DFT-r2SCAN gives Sc6Rh5Zn in Immm a cell volume of 404.2 Å³ and a number of formula units Z of 2.
PET-OMAD-S+D3(BJ) (machine-learned potential) gives Cd2Zn4Se4STe in P1 a cell volume V (12 atoms) of 284.3 Å³.
PET-OMat-S (machine-learned potential) predicts that MgBi2TiO6 in R3 has a volume of the conventional unit cell (hexagonal axes) of 389.7 Å³, a number of atoms in the cell of 30 and a volume per atom of 12.99 Å³.
PET-OMAD-S (machine-learned potential) gives W3Al in Pm-3n a cell volume (8 atoms) of 121.7 Å³ and a volume per atom of 15.22 Å³.
DFT-HSE06 gives BaRu2SbP in I4mm a unit cell volume of 220.6 Å³ and a number of formula units Z of 2.
PET-MAD-S 1.6 (machine-learned potential) predicts that Fr5HBr4 in I4/m has a cell volume of 934.0 Å³ and a number of formula units Z of 2.
DFT-r2SCAN predicts that Ca2MnTiN4 in R-3m has a unit cell volume (hexagonal axes, 24 atoms) of 267.8 Å³ and a volume per atom of 11.16 Å³.
DFT-r2SCAN predicts that AgHf2O3(BO3) in Pbca has a volume of the unit cell of 908.0 Å³ and a number of formula units Z of 8.
r2SCAN+rVV10 gives Ge2TeCl3 in P3m1 a volume of the conventional unit cell of 157.9 Å³ and a number of atoms in the cell of 6.
DFT-r2SCAN predicts that Ca6GaAsO2 in Fm-3m has a unit cell volume of 838.8 Å³ and a number of formula units Z of 4.
PET-OMAD-S (machine-learned potential) predicts that Pb2HfNbO6 in Fm-3m has a unit cell volume of 541.3 Å³ and a number of atoms in the cell of 40.
DFT (LDA) gives Ga2NP in P3m1 a conventional cell volume of 182.8 Å³, a number of atoms in the cell of 12 and a volume per atom of 15.23 Å³.
DFT-r2SCAN predicts that Ac2ZnO2 in I4/mmm has a cell volume V (10 atoms) of 245.8 Å³.
DFT-r2SCAN gives La3Pt in Pnma a unit cell volume of 515.4 Å³ and a number of formula units Z of 4.
DFT-PBE gives LuTaO4 in R-3m a volume of the conventional unit cell (hexagonal axes) of 202.8 Å³ and a number of atoms in the cell of 18.
PET-OMat-S (machine-learned potential) predicts that TaNbC2 in P-6m2 has a unit-cell volume of 46.73 Å³ and a number of formula units Z of 1.